| Crystal | Symmetry | Theory | Result |
|---|---|---|---|
| Heusler Fe2TiSn | Fm-3m | r²SCAN | unscreened Drude plasma energy 2.71 eV; first (lowest) plasmon energy 18.54 eV; solar-weighted absorptance of an optically thick sample 47 %; daylight transmission at 10 nm thickness 27 %; mean imaginary part of the interband dielectric function from 800 to 2500 nm 32 |
| NdCuAl₃ | #107 | r²SCAN | unscreened Drude plasma energy 4.60 eV; lowest unscreened intraband plasma energy over electric-field directions 4.04 eV; first (lowest) plasmon energy 14.01 eV; solar-weighted absorptance of an optically thick sample 40 %; daylight transmission at 10 nm thickness 17 %; hyperbolic bandwidth 0.00 eV |
| Sc₄GeSeS₂ | #10 | r²SCAN | unscreened Drude plasma energy 4.13 eV; lowest unscreened intraband plasma energy over electric-field directions 3.67 eV; first (lowest) plasmon energy 18.36 eV; solar-weighted absorptance of an optically thick sample 55 %; daylight transmission at 10 nm thickness 42 %; hyperbolic bandwidth 0.00 eV |
| La₃Ni₂Au₄ | #12 | r²SCAN | unscreened Drude plasma energy 3.74 eV; lowest unscreened intraband plasma energy over electric-field directions 3.46 eV; first (lowest) plasmon energy 11.10 eV; quasi-static Q_LSPR (−ε1/ε2) at 633 nm 0.17; solar-weighted absorptance of an optically thick sample 42 %; daylight transmission at 10 nm thickness 29 % |
| YCoGa₆ | #123 | r²SCAN | unscreened Drude plasma energy 5.01 eV; lowest unscreened intraband plasma energy over electric-field directions 4.45 eV; first (lowest) plasmon energy 14.66 eV; solar-weighted absorptance of an optically thick sample 39 %; daylight transmission at 10 nm thickness 17 %; hyperbolic bandwidth 0.00 eV |
| HfCoRhPt | #47 | r²SCAN | unscreened Drude plasma energy 4.46 eV; lowest unscreened intraband plasma energy over electric-field directions 4.14 eV; first (lowest) plasmon energy 9.29 eV; solar-weighted absorptance of an optically thick sample 46 %; daylight transmission at 10 nm thickness 16 %; hyperbolic bandwidth 0.00 eV |
| C14 ZrAl2 | P63/mmc | r²SCAN | unscreened Drude plasma energy 2.26 eV; lowest unscreened intraband plasma energy over electric-field directions 2.12 eV; first (lowest) plasmon energy 16.62 eV; solar-weighted absorptance of an optically thick sample 43 %; daylight transmission at 10 nm thickness 18 %; hyperbolic bandwidth 0.00 eV |
| Nb₂Cr₃B₄ | #14 | r²SCAN | unscreened Drude plasma energy 3.23 eV; lowest unscreened intraband plasma energy over electric-field directions 3.00 eV; first (lowest) plasmon energy 23.74 eV; solar-weighted absorptance of an optically thick sample 42 %; daylight transmission at 10 nm thickness 23 %; hyperbolic bandwidth 0.00 eV |